Computed values

Q: What does PET-OMat-S (machine-learned potential) give for Cu2PbS2Se (Cm)?
A: The volume of the conventional unit cell is 269.9 Å³, the number of atoms in the cell is 12 and the volume per atom is 22.49 Å³.

Q: What does r2SCAN+D3 give for cubic iron manganese silicide Fe2MnSi (No. 225)?
A: The volume of the conventional unit cell is 170.6 Å³ and the number of formula units Z is 4.